First-principles data

[DFT-HSE06] Ba3Ag3Bi2Sb in P-6m2: volume of the unit cell (Z = 1) = 298.5 Å³
[MACE-MPA-0 (machine-learned potential)] Sn2Ge5Se7 in R-3m: volume of the unit cell (hexagonal axes) = 1007 Å³, number of formula units Z = 3, volume per atom = 23.98 Å³
[DFT-r2SCAN] Hf4FeIr3 in I4/mmm: volume of the unit cell = 273.4 Å³, number of atoms in the cell = 16
[PET-OMat-S (machine-learned potential)] rock-salt SrSe in Fm-3m: volume of the unit cell (8 atoms) = 250.6 Å³
[DFT-r2SCAN] CaAlSiH in P3m1: volume of the unit cell (4 atoms) = 69.76 Å³, volume per atom = 17.44 Å³
[DFT-r2SCAN] Ti4C in R3m: volume of the unit cell (hexagonal axes) = 3590 Å³, number of atoms in the cell = 240, volume per atom = 14.96 Å³
[Hartree-Fock] Ga2AlBAs4 in P3m1: volume of the unit cell = 171.2 Å³, number of atoms in the cell = 8
[MACE-MPA-0+D3(BJ) (machine-learned potential)] Pb3Zr2TiO9 in P3m1: volume of the unit cell = 212.4 Å³, number of atoms in the cell = 15, volume per atom = 14.16 Å³
[PBE+D3] orthorhombic SiS2 in Ibam: volume of the unit cell (12 atoms) = 285.8 Å³
[PET-OMat-S (machine-learned potential)] ZrAg5 in Cmmm: volume of the unit cell = 223.7 Å³, number of formula units Z = 2, volume per atom = 18.64 Å³
[DFT-PBEsol] BeMgSe2 in I-42d: volume of the unit cell = 336.4 Å³, number of atoms in the cell = 16
[PBE+U] Sr4Mg3NiF16 in Cm: volume of the unit cell (48 atoms) = 668.2 Å³
[DFT-r2SCAN] B-Nb2O5 in C2/c: volume of the unit cell (Z = 4) = 338.0 Å³, volume per atom = 12.07 Å³
[PBE+D3(BJ)] In6Se5S in Cm: volume of the unit cell (24 atoms) = 691.1 Å³, volume per atom = 28.79 Å³
[PET-OMAD-S (machine-learned potential)] L12 AgAu3 in Pm-3m: volume of the unit cell = 67.38 Å³, number of atoms in the cell = 4
[DFT-r2SCAN] CdAl3Sb4 in I-42m: volume of the unit cell = 487.7 Å³, number of atoms in the cell = 16, volume per atom = 30.48 Å³
[DFT (LDA)] H4SnAs2F2 in C2/m: volume of the unit cell = 251.5 Å³, number of formula units Z = 2
[PET-OMat-S (machine-learned potential)] HfSiC2 in P3m1: volume of the unit cell = 159.2 Å³, number of formula units Z = 3
[DFT-PBE] CuAu-ordered InGaSb2 in P-4m2: volume of the unit cell (4 atoms) = 132.8 Å³, volume per atom = 33.20 Å³
[DFT-PBEsol] SnGe5Se3Te2S in Cm: volume of the unit cell (24 atoms) = 566.3 Å³
[DFT-r2SCAN] NaTl2SbO6 in R3: volume of the unit cell (hexagonal axes, Z = 3) = 400.8 Å³
[r²SCAN+rVV10] Y3Si3Cl2 in C2/m: volume of the unit cell (Z = 4) = 693.1 Å³, volume per atom = 21.66 Å³
[r²SCAN+rVV10] hexagonal antiperovskite Ba3SbN in P63/mmc: volume of the unit cell = 325.3 Å³, number of atoms in the cell = 10
[SevenNet-0 (machine-learned potential)] Cs3K3H4F2 in C2: volume of the unit cell = 646.0 Å³, number of formula units Z = 2, volume per atom = 26.92 Å³
[rev-vdW-DF2] Sr2Sn2As3Cl3 in Cm: volume of the unit cell = 553.6 Å³, number of atoms in the cell = 20
[DFT-r2SCAN] CaScCu2Ga2 in P-3m1: volume of the unit cell = 110.8 Å³, number of formula units Z = 1
[MEAM (force field)] MnFeNi2 in Pmmm: volume of the unit cell = 46.40 Å³, number of formula units Z = 1, volume per atom = 11.60 Å³
[DFT-PBEsol] Ac2Hg2InGa5 in P-4m2: volume of the unit cell = 227.9 Å³, number of formula units Z = 1
[EAM (force field)] face-centered cubic Zr: volume of the unit cell = 93.86 Å³, number of atoms in the cell = 4, volume per atom = 23.46 Å³
[MACE-MPA-0 (machine-learned potential)] TiAgAl2 in P4/mmm: volume of the unit cell = 63.67 Å³, number of atoms in the cell = 4
[HISS] Pt3Tl in Pm-3m: volume of the unit cell (Z = 1) = 65.71 Å³
[DFT-r2SCAN] Ag6Zn in C2/m: volume of the unit cell (Z = 2) = 235.5 Å³